First-principles data

compound; space group; method; result; measured
ZrS2; R-3m; r2SCAN and r2SCAN+rVV10; "electronic permittivity 7.78; ionic permittivity 22.4; refractive index 2.79; birefringence 0.899; reflectance below the gap 0.223; electronic polarisability 11.6 Å³ per formula unit"; "ZrS2 (CdI2 type, P-3m1): electronic permittivity 9.23 (in the basal plane, 298 K, infrared reflectance); ZrS2 (P-3m1): refractive index 1.74 (at 589 nm, least principal value)"
α-CuAgPO4; -; r2SCAN and HSE06; "electronic permittivity 3.51; ionic permittivity 5.87; refractive index 1.87; birefringence 0.100; reflectance below the gap 0.092; electronic polarisability 8.90 Å³ per formula unit"; -
YRbTe2; P6_3/mmc; r2SCAN and r2SCAN+rVV10; "electronic permittivity 5.80; ionic permittivity 5.31; refractive index 2.41; birefringence 0.330; reflectance below the gap 0.171; electronic polarisability 21.6 Å³ per formula unit"; -
MgB2F8; C2/m; HSE06 hybrid DFT; "electronic permittivity 1.80; refractive index 1.34; birefringence 0.003; reflectance below the gap 0.021; electronic polarisability 6.08 Å³ per formula unit"; -